Calculated properties

YFeGa2 intermetallic in Cmmm; r2SCAN meta-GGA; ωp: 3.01 eV; root-mean-square Fermi velocity: 3.96 ×10⁵ m/s; ρ0λ product: 23.3 ×10⁻¹⁶ Ω m²; smallest intraband plasma frequency: 1.31 eV; maximum plasma energy ħω_p: 3.72 eV; figure of merit ρλ along the optimal transport axis: 15.5 ×10⁻¹⁶ Ω m²
ScGaS2 (scandium gallium sulfide) in P63/mmc; r2SCAN meta-GGA; slope of Eg versus pressure: -123 meV/GPa; calculated band-gap deformation potential dE_g/d ln V: 6.27 eV; calculated dE_g^dir/d ln V: 4.16 eV; bulk modulus of elasticity: 51.0 GPa